formula & symmetry & method & calculated E$_{g}$ [eV] & measured \\
\hline
beta-antimony tribromide & - & HSE06 hybrid DFT & 3.85 & - \\
UNaRbBr$_{6}$ & P$\bar{3}$1c & HSE06 hybrid DFT & 3.16 & - \\
V$_{2}$CaBa$_{2}$O$_{8}$ & R$\bar{3}$m & HSE06 hybrid DFT & 5.39 & - \\
YSrKCl$_{6}$ & P$\bar{3}$1c & HSE06 hybrid DFT & 6.67 & - \\
In$_{2}$AgTe$_{4}$ & I$\bar{4}$ & r2SCAN+rVV10 & 0.00 & - \\
CdSHBr & P6$_{3}$mc & HSE06 hybrid DFT & 3.64 & - \\
Hf$_{6}$Rb$_{2}$O$_{13}$ & C2/m & HSE06 hybrid DFT & 6.15 & - \\
FeCm$_{4}$OS$_{6}$ & P6$_{3}$mc & HSE06 hybrid DFT & 2.50 & - \\
tetragonal thallium indium diselenide & I4/mcm & HSE06 hybrid DFT & 1.10 & band gap 1.22 eV (single crystal, 300 K, indirect) \\
Ba$_{6}$Sb$_{2}$PN & P2$_{1}$/c & HSE06 hybrid DFT & 1.36 & - \\
Ag$_{3}$SeF & R3 & HSE06 hybrid DFT & 1.19 & - \\
Fe$_{5}$Li$_{7}$O$_{12}$ & C2 & HSE06 hybrid DFT & 1.69 & - \\